Computed values

At the r2SCAN+U level, tetragonal PaFeSi2O8 (I-4m2) shows a computed least direct gap of 2.33 eV and a computed band gap with spin-orbit coupling of 2.23 eV.
According to r2SCAN+U, a trigonal CoBiSeO6(10-12) slab (P-31c) (outermost layer 3 O, subsurface O, from the bulk band edges) has a surface ionization energy of 7.2 eV.